Calculated properties

* LaFrO$_{2}$ (space group P4/nmm): HSE06, of the electrons alone, at long wavelengths birefringence 0.100, refractive index 1.834
* Sr$_{2}$Li$_{2}$SbP (space group P$\bar{6}$m2): r2SCAN, of the electrons alone, at long wavelengths birefringence 0.210, refractive index 2.783
* ZrCl3 (space group C2/m): r2SCAN, of the electrons alone, at long wavelengths birefringence 0.574, refractive index 2.093
* Pd$_{2}$CaI$_{6}$ (space group C2/m): r2SCAN, of the electrons alone, at long wavelengths birefringence 1.048, refractive index 2.639